crystal; space group; theory; remark; formation energy [eV/atom]
Ni8Al3B; P422; BLYP; doubtful: it includes the strain energy of another functional's geometry; -0.20
NaPt2S3; P-3m1; optB86b-vdW; -; -0.63
CsMnVF6; P-31m; DFT (LDA); doubtful: it includes the strain energy of another functional's geometry; -2.86
FeIr; Pm-3m; DFT (r2SCAN); -; -0.20